Crystal; Space group; System; Method; Remark; Result
FeCuS3; R-3; -; HSEsol; -; net spin moment 0.00 μB per atom
orthorhombic InNb6Zn; No. 65; -; r2SCAN meta-GGA; -; "elastic constant C11 210 GPa; elastic constant C12 140 GPa; elastic constant C13 146 GPa; elastic constant C22 221 GPa; elastic constant C23 130 GPa; elastic constant C33 215 GPa"
triclinic BGd3O3S3; No. 2; -; r2SCAN meta-GGA; -; "density 6.14 g/cm3; energy above the lowest-energy combination of other phases 0 meV/atom; crystal binding energy relative to isolated atoms 6.40 eV atom⁻¹"
tetragonal La2Ru3Si5; No. 128; 99Ru Mössbauer resonance; r2SCAN meta-GGA; -; average Mössbauer isomer shift (IS) referenced to ruthenium metal -0.34 mm/s
monoclinic AlCuSTe; No. 9; Ho replacing Cu; r2SCAN with HSE06 band edges; -; "zero-phonon line energy E_ZPL for capture of an electron by the defect with charge +2 1.33 eV; relaxation energy for electron capture in charge state +2 0.51 eV; avg. phonon energy (e⁻ capture at q = +2) 24 meV; lower bound on the HR factor for electron capture at charge +2 21.1; classical barrier for nonradiative electron capture in the +2 charge state 0.33 eV; free-to-bound emission peak (radiative electron capture, initial q = +2) 0.82 eV"
antiperovskite CCo3Mg; -; -; r2SCAN meta-GGA; -; "interband ε_2 at 3 eV 8.4; interband ε_2 at 5 eV 5.7"
orthorhombic AuPoRb; No. 51; -; r2SCAN+SOC; -; "valence-band spin splitting 0.00 meV; valence-band linear Rashba/Dresselhaus spin-splitting coefficient 0.00 eV Å; spin-orbit-induced spin splitting in the conduction band 0.00 meV; conduction-band spin-splitting coefficient α 0.00 eV Å"
trigonal Co2Fe3Mn; No. 164; -; MEAM (force field); -; bulk elastic modulus 194 GPa
orthorhombic CaMo2O4; No. 62; -; HSE06 hybrid DFT; -; calculated electronic band gap 2.83 eV
Cu3Au (111) on a ZrO2 (100) (polar orthorhombic hafnia type) substrate; -; -; r2SCAN+rVV10; -; interfacial distance 2.15 Å
monoclinic BrCl3GaNa; No. 8; uniaxial [010] strain of -3.6%; r2SCAN meta-GGA; -; hole effective mass (harmonic mean over directions) 1.978 mₑ
perovskite F3KZn; No. 221; -; GW (G₀W₀@r2SCAN); -; calculated electronic band gap 7.93 eV
triclinic C10H8N4O2; No. 2; -; r2SCAN+rVV10; -; "m*_DOS (electrons) 9.8 mₑ; 300 K effective density of conduction-band states N_C 7.7e+20 cm^-3; ΔE to next CB 0.00 eV; hole effective mass 9.3 mₑ; density of states effective mass of holes 11 mₑ; effective DOS N_v (T = 300 K) 8.8e+20 cm^-3"
gamma-AlTi; -; uniaxial [110] strain of +0.75%; EAM (force field); without LO-TO splitting; highest optical phonon frequency at Γ 288 cm-1
YRhO3; Pnma; -; r2SCAN meta-GGA; -; "m*_DOS (electrons) 6.3 mₑ; 300 K effective density of conduction-band states N_C 4e+20 cm^-3; ΔE to next CB 0.00 eV; hole effective mass 2.5 mₑ; density of states effective mass of holes 2.6 mₑ; effective DOS N_v (T = 300 K) 1e+20 cm^-3"
monoclinic C16H16BrNO; No. 4; -; r2SCAN+rVV10; -; "electron effective mass along [100] 0.93 mₑ; electron effective mass along b 13 mₑ"